Calculated properties

| Compound | Space group | System | Theory | Remark | Result |
|---|---|---|---|---|---|
| CoCu7 intermetallic | Fm-3m, #225 | - | DFT-r2SCAN | - | principal component of the electric field gradient at the cobalt site 0.21 ×10²¹ V/m²; Co-site field-gradient asymmetry parameter 0.00; unsigned quadrupole coupling constant (QCC) of Co 2.09 MHz; highest NQR transition frequency for Co 0.448 MHz |
| BaLa4Cu4FeO13 | P4/m, #83 | 300 K | r2SCAN+U | metallic, and in good metals electrons carry most of the heat; the lattice part leaves out scattering by electrons, so may be too high | phononic part of the thermal conductivity for heat flow along the crystallographic a axis 2.1 W/mK; lattice thermal conductivity along [010] 2.1 W/mK; κ_lat (c axis) 3.9 W/mK |
| U4Ir4TlIn | P4/m | +2.25% biaxial strain in the (001) plane | DFT (LDA) | - | magnetic moment 0.20 μB/atom |
| BaPdGaSn intermetallic | R3m, #160 | - | DFT-r2SCAN | - | Ga 4p orbital occupancy per atom 2.4; mean energy of the filled gallium 4p states measured from the Fermi level -2.47 eV; Sn 5s orbital occupancy per atom 1.5; mean energy of the filled tin 5s states measured from the Fermi level -7.04 eV; Sn 5p orbital occupancy per atom 2.9; mean energy of the filled tin 5p states measured from the Fermi level -2.36 eV |
| orthorhombic Zr3AlN(001) deposited on tetragonal SrHBr(001) | - | - | r2SCAN+rVV10 | this method failed a lab check: work of separation | ideal work of separation (W_sep) 0.54 J/m^2 |
| calcium hafnium sulfide | Pnma, #62 | - | DFT-r2SCAN | - | Bader partial charge averaged over Ca sites 1.55 e; Bader partial charge averaged over Hf sites 2.27 e; Bader partial charge averaged over S sites -1.27 e |
| Au5Cu3Sn8 | P-3m1 | Si substituting for Sn (site 4 of 4), 1 in 24 | DFT-PBEsol | - | substitution energy E_sub 0.71 eV |
| NaCu3Co4O12 (sodium copper cobalt oxide) | Im-3, #204 | (211)-oriented surface | DFT-r2SCAN | - | E_surf 1.24 J/m^2 |
| Cr8Al3B | P422 | - | MACE-MPA-0 (machine-learned potential) | without LO-TO splitting | highest optical phonon frequency at Γ 561 cm-1 |
| Cs2NaRhCl6 (cesium sodium rhodium chloride) | Fm-3m, #225 | - | DFT-PBEsol | without LO-TO splitting | highest optical phonon frequency at Γ 318 cm-1 |
| BaLaAgTe2S | Cmcm | holes | HSE06 + spin-orbit coupling | - | 600 K Seebeck coefficient when doped to 1e+18 carriers per cubic centimeter 591 μV K⁻¹; 600 K Seebeck coefficient when doped to 1e+19 carriers per cubic centimeter 394 μV K⁻¹; 600 K Seebeck coefficient when doped to 1e+20 carriers per cubic centimeter 204 μV K⁻¹; 600 K Seebeck coefficient when doped to 1e+21 carriers per cubic centimeter 71 μV K⁻¹ |
| alpha-BeI2 | Ibam | holes | HSE06 + spin-orbit coupling | - | 300 K Seebeck coefficient when doped to 1e+18 carriers per cubic centimeter 477 μV K⁻¹; 300 K Seebeck coefficient when doped to 1e+19 carriers per cubic centimeter 285 μV K⁻¹; 300 K Seebeck coefficient when doped to 1e+20 carriers per cubic centimeter 133 μV K⁻¹; 300 K Seebeck coefficient when doped to 1e+21 carriers per cubic centimeter 66 μV K⁻¹ |